DFT results

| formula | space group | functional | result |
|---|---|---|---|
| Tl6SeI4 | P4/mnc | PBE+D3 | unit cell volume 815.8 Å³; number of atoms in the cell 22; volume per atom 37.08 Å³ |
| Cs2PbNiBr6 | Fm-3m | r²SCAN+U+rVV10 | unit cell volume (40 atoms) 1339 Å³ |
| BaBiCuS3 | Cmcm | DFT (PBEsol) | unit cell volume (Z = 4) 555.8 Å³ |
| ZrNiAl | P-62m | DFT (r2SCAN) | unit cell volume (9 atoms) 142.6 Å³ |
| colquiriite-type LiCaCoF6 | - | DFT (r2SCAN) | unit cell volume 209.2 Å³; number of formula units Z 2; volume per atom 11.62 Å³ |
| Ni3CuZn4 | I4/mmm | DFT (r2SCAN) | unit cell volume 188.3 Å³; number of atoms in the cell 16 |
| ZnTe | P42/mnm | PET-OMat-S (machine-learned potential) | unit cell volume (Z = 4) 249.3 Å³; volume per atom 31.17 Å³ |
| bcc Cr | - | MACE-MPA-0 (machine-learned potential) | unit cell volume 23.52 Å³; number of atoms in the cell 2 |
| La4RhGe2 | I-42d | DFT (r2SCAN) | unit cell volume 797.7 Å³; number of atoms in the cell 28; volume per atom 28.49 Å³ |
| Na3LiSi3B9 | R-3m | DFT (r2SCAN) | unit cell volume (hexagonal axes, Z = 6) 1220 Å³ |
| ZnZr3O | Pm-3m | r²SCAN+rVV10 | unit cell volume (5 atoms) 85.51 Å³; volume per atom 17.10 Å³ |
| Ba2HfSi2O8 | P4bm | DFT (r2SCAN) | unit cell volume (26 atoms) 394.2 Å³ |
| KLa2AgTe4 | P2/m | r²SCAN+rVV10 | unit cell volume 574.6 Å³; number of formula units Z 2 |
| CuF | Fm-3m | PET-OMAD-S (machine-learned potential) | unit cell volume 88.97 Å³; number of formula units Z 4 |
| Rb2Ca2PAs | P4mm | hybrid DFT (HSE06) | unit cell volume 205.1 Å³; number of atoms in the cell 6; volume per atom 34.18 Å³ |
| MnSb2S4 | Pnma | r²SCAN+rVV10 | unit cell volume 625.0 Å³; number of atoms in the cell 28; volume per atom 22.32 Å³ |